First-principles data

## Al₈C₃Sn₃ (C2/m)
PET-OMAD-S (machine-learned potential) results
cell volume V (Z = 2): 490.2 Å³

## Sc2SnTe4 (C2/m)
r²SCAN+rVV10 results
cell volume V (14 atoms): 445.1 Å³

## dibismuth tritelluride (Bi₂Te₃) (I4₁md)
r²SCAN results
remark: doubtful: it relaxed to a cell whose proportions differ from the given one's by over 8%
cell volume V: 838.7 Å³
number of atoms in the cell: 20
volume per atom: 41.93 Å³

## Si₂SBr₂ (Cmcm)
r²SCAN+rVV10 results
cell volume V: 561.6 Å³
number of atoms in the cell: 20
volume per atom: 28.08 Å³

## BaSr₂Ru₃O₉ (P4/mmm)
GGA-PBEsol results
cell volume V: 183.1 Å³
number of formula units Z: 1

## rhombohedral KNbO3 (R3m)
r²SCAN results
cell volume V (hexagonal axes, Z = 3): 195.2 Å³

## WTiAl₁₀ (P312)
GGA-PBEsol results
cell volume V: 186.4 Å³
number of formula units Z: 1
volume per atom: 15.53 Å³

## antiperovskite Gd₃AlC
SevenNet-0 (machine-learned potential) results
cell volume V (Z = 1): 120.3 Å³

## zinc monoxide (ZnO) (I4cm)
r²SCAN results
cell volume V (Z = 8): 211.8 Å³

## rock-salt gadolinium(III) nitride
GGA-PBE results
cell volume V: 123.9 Å³
number of formula units Z: 4
volume per atom: 15.48 Å³

## NaGe₃P₃ (Pmc2₁)
revPBE results
cell volume V (Z = 2): 341.6 Å³

## UMoC₂ (Pnma)
r²SCAN results
cell volume V (16 atoms): 202.9 Å³

## In₄AlPAs₄ (Cm)
GGA-PBEsol results
cell volume V: 528.4 Å³
number of formula units Z: 2

## Mg₄Sb₂N (I4/mmm)
GGA-PBEsol results
cell volume V: 268.6 Å³
number of formula units Z: 2

## Hf₂TaNbN₄ (P3m1)
r²SCAN results
cell volume V (8 atoms): 88.70 Å³

## Co₂Ni₂Pt₅ (C2/m)
r²SCAN results
cell volume V: 243.7 Å³
number of formula units Z: 2

## B19 MoRh
GGA-PBEsol results
cell volume V (4 atoms): 57.06 Å³

## W₂Tc₃ (P4₂/mnm)
r²SCAN results
cell volume V: 452.1 Å³
number of atoms in the cell: 30

## beryllium diphosphide (BeP₂) (I4₁/amd)
HSE06 results
cell volume V: 186.2 Å³
number of atoms in the cell: 12

## TaRu₂ (P6₃/mmc)
r²SCAN results
cell volume V: 89.88 Å³
number of formula units Z: 2

## LuFe₄Ge₂ (Pnnm)
r²SCAN results
cell volume V: 205.0 Å³
number of atoms in the cell: 14

## ZrNb₂Sn (P4₂/mmc)
r²SCAN results
cell volume V: 158.0 Å³
number of atoms in the cell: 8

## rubidium hexabromotellurate(IV) (Rb₂TeBr₆) (I4/m)
HSE06 results
cell volume V: 667.7 Å³
number of atoms in the cell: 18
volume per atom: 37.10 Å³

## ilmenite iron titanium trioxide
vdW-DF2 results
cell volume V (hexagonal axes): 334.2 Å³
number of atoms in the cell: 30

## Ga₃AlN₂P₂ (Cm)
GGA-PBEsol results
cell volume V: 243.7 Å³
number of atoms in the cell: 16

## Y2MoO6 (Ccce)
PET-OMat-S (machine-learned potential) results
cell volume V: 474.6 Å³
number of formula units Z: 4

## TiP₂Se₆ (Fdd2)
r²SCANh results
cell volume V: 2143 Å³
number of formula units Z: 8
volume per atom: 29.76 Å³

## Hf7ZrO16 (P1)
r²SCAN results
cell volume V: 267.8 Å³
number of formula units Z: 1
volume per atom: 11.16 Å³

## Nb₄GaC₃ (P6₃/mmc)
r²SCAN results
cell volume V: 206.0 Å³
number of formula units Z: 2
volume per atom: 12.88 Å³

## YZr₅N₄ (C2/m)
GGA-PBEsol results
cell volume V: 295.6 Å³
number of formula units Z: 2
volume per atom: 14.78 Å³

## ordered Ge₀.₇₅Sn₀.₂₅ (P3̄m1)
GGA-PBEsol results
cell volume V: 205.6 Å³
number of atoms in the cell: 8

## ordered Ba₀.₃₇₅Ca₀.₆₂₅ (P4mm)
r²SCAN results
cell volume V: 410.6 Å³
number of atoms in the cell: 8